First-principles data

Calculations on Sr6CuAg5Zn6 in P-62m with PET-OMat-S (machine-learned potential) yield a conventional cell volume of 450.2 Å³, a number of formula units Z of 1 and a volume per atom of 25.01 Å³.